{"compound": "C1 Si1", "space_group": "P3m1, no. 156", "method": "optB88-vdW", "cell volume V [Å³]": 70.07, "number of atoms in the cell": 6, "volume per atom [Å³]": 11.68}
{"compound": "Ge1 Si1 Sn1", "space_group": "Imma, no. 74", "method": "PET-MAD-S 1.6 (machine-learned potential)", "cell volume V [Å³]": 308.6, "number of formula units Z": 4}
{"compound": "Ba1 O6 Pb1 Zr2", "space_group": "P4/mmm, no. 123", "method": "MACE-MPA-0 (machine-learned potential)", "cell volume V (Z = 1) [Å³]": 151.7}
{"compound": "Be2 Ir1 V1", "space_group": "F-43m, no. 216", "method": "DFT (r2SCAN)", "cell volume V [Å³]": 179.7, "number of atoms in the cell": 16}
{"compound": "Cu1 F6 Fe1 Li1", "space_group": "P4_2nm, no. 102", "method": "DFT (PBE)", "cell volume V (18 atoms) [Å³]": 206.3}
{"compound": "Ag3 Al2 Cu2 Ni1", "space_group": "Amm2, no. 38", "method": "DFT (PBEsol)", "cell volume V (Z = 2) [Å³]": 223.7}
{"compound": "Al2Cl5F", "space_group": "I4/mmm", "method": "DFT (r2SCAN)", "cell volume V (Z = 2) [Å³]": 356.7}
{"compound": "AgAl3", "space_group": "P4/mmm", "method": "DFT (r2SCAN)", "cell volume V (4 atoms) [Å³]": 64.85, "volume per atom [Å³]": 16.21}
{"compound": "MgZn3Se3Te", "space_group": "Imm2", "method": "DFT (PBEsol)", "cell volume V [Å³]": 791.8, "number of formula units Z": 4}
{"compound": "Li4 Mn1 Pd5", "space_group": "P4/mmm, no. 123", "method": "hybrid DFT (HSE06)", "remark": "not the ground state", "cell volume V [Å³]": 136.8, "number of atoms in the cell": 10}
{"compound": "Mg1 Pt2 Ti1", "space_group": "Fm-3m, no. 225", "method": "DFT (r2SCAN)", "cell volume V (16 atoms) [Å³]": 250.1, "volume per atom [Å³]": 15.63}
{"compound": "Cs1 Cu2 Sb1", "space_group": "Fd-3m, no. 227", "method": "HSEsol", "cell volume V (Z = 8) [Å³]": 1367}
{"compound": "alpha-BaZn2As2", "space_group": "Pnma, no. 62", "method": "HSE06+D3", "cell volume V [Å³]": 441.2, "number of formula units Z": 4}
{"compound": "Sn2HfRuO6", "space_group": "C2/m", "method": "vdW-DF2", "cell volume V [Å³]": 281.8, "number of formula units Z": 2, "volume per atom [Å³]": 14.09}
{"compound": "SrYPb6", "space_group": "Fm-3m", "method": "OFR2", "cell volume V (Z = 4) [Å³]": 924.4, "volume per atom [Å³]": 28.89}
{"compound": "Cr3 Se2 Te2", "space_group": "C2/m, no. 12", "method": "PET-OMat-S (machine-learned potential)", "cell volume V (Z = 2) [Å³]": 319.9}
{"compound": "RaLaCoTiO6", "space_group": "R-3", "method": "r2SCAN+U", "cell volume V (hexagonal axes) [Å³]": 756.6, "number of formula units Z": 6}
{"compound": "Bi2Ti4O11", "space_group": "C2/c", "method": "hybrid DFT (HSE06)", "cell volume V (68 atoms) [Å³]": 833.0}
{"compound": "C1 Ge3", "space_group": "P-4m2, no. 115", "method": "GFN1-xTB (tight binding)", "cell volume V (4 atoms) [Å³]": 73.10}
{"compound": "RbNaMgCl4", "space_group": "I4mm", "method": "OFR2", "cell volume V (Z = 2) [Å³]": 362.0}
{"compound": "TaRh2", "space_group": "Cmcm", "method": "DFT (r2SCAN)", "cell volume V (12 atoms) [Å³]": 179.8}
{"compound": "As1 C2 Ti3", "space_group": "P6_3/mmc, no. 194", "method": "DFT (PBEsol)", "cell volume V (12 atoms) [Å³]": 142.7, "volume per atom [Å³]": 11.89}
{"compound": "Fe1 Ge1 Hf1", "space_group": "P-62m, no. 189", "method": "DFT (PBE)", "cell volume V [Å³]": 138.3, "number of formula units Z": 3}
{"compound": "Li7Pr2C", "space_group": "P2/m", "method": "DFT (r2SCAN)", "cell volume V (Z = 2) [Å³]": 460.0}